{"formula": "H2Na3O6Pu", "sg": "#43", "xc": "r2SCAN shifted to the HSE06 gap", "direct absorption onset at α = 1 μm⁻¹ [eV]": 3.85, "calculated offset of the absorption onset above the band gap [eV]": 0.24, "direct absorption onset at α = 10 μm⁻¹ [eV]": 4.06, "direct optical absorption coefficient α at λ = 589 nm [per μm]": 0.00, "η_max of an ideal 0.5 μm thick solar cell (direct transitions only) [%]": 0.2}
{"formula": "C24H16Cd2N14O6", "sg": "#2", "xc": "r2SCAN+rVV10 shifted to the HSE06 gap", "direct absorption onset at α = 1 μm⁻¹ [eV]": 3.00, "calculated offset of the absorption onset above the band gap [eV]": 0.05, "direct absorption onset at α = 10 μm⁻¹ [eV]": 3.16, "direct optical absorption coefficient α at λ = 589 nm [per μm]": 0.00, "η_max of an ideal 0.5 μm thick solar cell (direct transitions only) [%]": 4.2}
{"formula": "Ba2ClH2IO2", "sg": "#156", "xc": "r2SCAN shifted to the HSE06 gap + SOC", "direct absorption onset at α = 1 μm⁻¹ [eV]": 5.20, "calculated offset of the absorption onset above the band gap [eV]": 0.83, "direct absorption onset at α = 10 μm⁻¹ [eV]": 5.65, "direct optical absorption coefficient α at λ = 589 nm [per μm]": 0.00, "η_max of an ideal 0.5 μm thick solar cell (direct transitions only) [%]": 0.0}
{"formula": "Cl6KRb2V", "sg": "#12", "xc": "r2SCAN+U+rVV10 shifted to the HSE06 gap", "direct absorption onset at α = 1 μm⁻¹ [eV]": 3.21, "calculated offset of the absorption onset above the band gap [eV]": 0.16, "direct absorption onset at α = 10 μm⁻¹ [eV]": 4.73, "direct optical absorption coefficient α at λ = 589 nm [per μm]": 0.00, "η_max of an ideal 0.5 μm thick solar cell (direct transitions only) [%]": 0.7}
{"formula": "HfRb3S8Y3", "sg": "#166", "xc": "r2SCAN+rVV10 shifted to the HSE06 gap", "direct absorption onset at α = 1 μm⁻¹ [eV]": 3.43, "calculated offset of the absorption onset above the band gap [eV]": 0.53, "direct absorption onset at α = 10 μm⁻¹ [eV]": 3.82, "direct optical absorption coefficient α at λ = 589 nm [per μm]": 0.00, "η_max of an ideal 0.5 μm thick solar cell (direct transitions only) [%]": 1.8}
{"formula": "Br6RbSnTm", "sg": "#149", "xc": "r2SCAN+rVV10 shifted to the HSE06 gap", "remark": "4f levels left out", "direct absorption onset at α = 1 μm⁻¹ [eV]": 4.26, "calculated offset of the absorption onset above the band gap [eV]": 0.00, "direct absorption onset at α = 10 μm⁻¹ [eV]": 4.37, "direct optical absorption coefficient α at λ = 589 nm [per μm]": 0.00, "η_max of an ideal 0.5 μm thick solar cell (direct transitions only) [%]": 0.0}
{"formula": "AsCLi2MnO7", "sg": "#11", "xc": "r2SCAN+U shifted to the HSE06 gap", "direct absorption onset at α = 1 μm⁻¹ [eV]": 3.09, "calculated offset of the absorption onset above the band gap [eV]": 0.15, "direct optical absorption coefficient α at λ = 589 nm [per μm]": 0.00, "η_max of an ideal 0.5 μm thick solar cell (direct transitions only) [%]": 3.0}
{"formula": "hexagonal rubidium magnesium fluoride", "xc": "r2SCAN shifted to the HSE06 gap", "direct absorption onset at α = 1 μm⁻¹ [eV]": 9.42, "calculated offset of the absorption onset above the band gap [eV]": 0.12, "direct absorption onset at α = 10 μm⁻¹ [eV]": 10.25, "direct optical absorption coefficient α at λ = 589 nm [per μm]": 0.00, "η_max of an ideal 0.5 μm thick solar cell (direct transitions only) [%]": 0.0}